Calculated properties

Within r2SCAN+U, KCu4MgV3O13 (P21/m) is found to have a density of 4.25 g/cm³ and an energy above competing phases of 3 meV/atom.
orthorhombic TiMoGe2Si2 (F222, #22) was studied in WC, where its density of states within about 0.2 eV of the Fermi level equals 0.392 states/eV per atom.
Within r2SCAN with HSE06 band edges, In on Sn's site in Al2Sn(BO3)2F2 (I41/amd) is found to have a zero phonon line (electron capture at charge 0) of 2.91 eV, a relaxation energy (electron capture at charge 0) of 1.29 eV, a mean phonon energy (electron capture at charge 0) of 57 meV, a lower bound on the Huang Rhys factor (electron capture at charge 0) of 22.8, a classical barrier to nonradiative capture (electron capture at charge 0) of 0.51 eV and an emission peak if radiative (electron capture at charge 0) of 1.62 eV.
Within PBEsol+DMFT, tetragonal CrPt (P4/mmm, #123) (remark: not the ground state) is found to have a largest lasting moment of a d shell in the paramagnet of 1.581 μB, a largest instantaneous moment of a d shell of 2.581 μB and a mass enhancement of the quasiparticles of 2.876.
Within r2SCAN, monoclinic Na3ReO4(OH)2 (P2_1/m, #11) is found to have an electron mass (along c) of 3.3 m_e, an electron mass (along b) of 13 m_e and an electron mass (normal to the bc plane) of 26 m_e.
Within r2SCAN, BaCa11 (P6/mmm) is found to have an electrons per atom (filled shells, Ba 5p) of 6.0 and a band centre from the Fermi level (filled shells, Ba 5p) of -14.51 eV.
orthorhombic NaLiCaI4 (Imma, #74) was studied in r2SCAN+rVV10, where its energy above hull equals 14 meV/atom, its cohesive energy equals 3.13 eV/atom, its density equals 3.78 g/cm³ and its formation energy with spin-orbit coupling equals -1.572 eV/atom.
Electrons in RbAu3Se2 (P-3m1) was studied in HSE06+SOC, where its highest power factor over relaxation time (300 K) equals 7.2 ×10¹⁰ W/(m K² s), its highest power factor over relaxation time (600 K) equals 26 ×10¹⁰ W/(m K² s) and its highest power factor over relaxation time (900 K) equals 48 ×10¹⁰ W/(m K² s).